r2SCAN+rVV10 gives NaBiS2 (space group R-3m) a volume of the unit cell (hexagonal axes) of 281.8 Å³, a number of formula units Z of 3 and a volume per atom of 23.48 Å³. PBE+D3(BJ) predicts that Sn$_2$SSe$_3$ (space group Pm) has a volume of the conventional unit cell (6 atoms) of 148.8 Å³. r2SCAN+rVV10 gives NaCeSe$_4$ (space group P4/nbm) a volume of the unit cell (Z = 2) of 301.1 Å³. r2SCAN predicts that Ag2HPO4 (space group P3112) has a unit cell volume (Z = 3) of 298.3 Å³. HSE06 predicts that MgCrO$_2$ (space group P4/mmm) (remark: not the ground state; doubtful: it relaxed to a cell whose proportions differ from the given one's by over 8%) has a unit cell volume of 40.48 Å³ and a number of formula units Z of 1. rigid-ion Morse (force field) gives Mg2TiO4 (space group P-3m1) a unit cell volume (Z = 2) of 165.1 Å³. SevenNet-l3i5+D3(BJ) (machine-learned potential) predicts that Al$_2$NP (space group Pmc2$_1$) has a volume of the unit cell of 113.7 Å³ and a number of formula units Z of 2. r2SCAN+rVV10 predicts that C$_{18}$H$_{30}$O$_2$ (space group P-1) has a unit cell volume of 388.5 Å³ and a number of formula units Z of 1. revPBE predicts that KNO$_3$ phase II has a unit cell volume of 377.8 Å³, a number of atoms in the cell of 20 and a volume per atom of 18.89 Å³. r2SCAN gives MnP-type PdGe a cell volume (8 atoms) of 129.2 Å³. r2SCAN predicts that BOF (space group Pca2$_1$) has a conventional cell volume of 114.7 Å³ and a number of formula units Z of 4. PBEsol gives Ti$_2$Ru$_4$SnGe (space group P4/mmm) a unit-cell volume (8 atoms) of 114.7 Å³. PBE gives Mg$_2$ScTaO$_6$ (space group Pmm2) a unit cell volume of 141.1 Å³ and a number of formula units Z of 1. r2SCAN gives NdCuSb$_2$ (space group P4/nmm) a cell volume V of 193.0 Å³, a number of formula units Z of 2 and a volume per atom of 24.12 Å³. vdW-DF2 gives B33 ZrPd a unit cell volume of 165.3 Å³ and a number of formula units Z of 4. PET-OMAD-S+D3(BJ) (machine-learned potential) gives MgLa2HfO6 (space group R-3) a unit cell volume (hexagonal axes) of 385.2 Å³ and a number of atoms in the cell of 30. WC gives Nb$_2$N (space group P4$_2$/mnm) a conventional cell volume (Z = 2) of 81.38 Å³. PBE predicts that Y$_4$CdAs$_4$S (space group R3m) has a unit cell volume (hexagonal axes, 30 atoms) of 977.2 Å³ and a volume per atom of 32.57 Å³. r2SCAN+rVV10 predicts that Mo$_3$TeS$_3$ (space group R-3) has a unit cell volume (hexagonal axes, Z = 6) of 822.4 Å³. r2SCAN+rVV10 predicts that C$_{11}$H$_{16}$N$_2$O$_4$S (space group P2$_1$) has a unit-cell volume of 631.7 Å³, a number of atoms in the cell of 68 and a volume per atom of 9.290 Å³. PBEsol gives Zr$_4$CoIr$_3$Sb$_4$ (space group P-43m) a cell volume of 242.0 Å³ and a number of formula units Z of 1. PET-MAD-S 1.6 (machine-learned potential) gives SrTeF6 (space group C2/m) a volume of the unit cell of 333.6 Å³ and a number of atoms in the cell of 16. r2SCAN gives HfTa3Si2 (space group Fmm2) a conventional cell volume of 396.7 Å³ and a number of atoms in the cell of 24. r2SCAN gives PaTcPO (space group P4/nmm) a unit cell volume (Z = 2) of 122.8 Å³.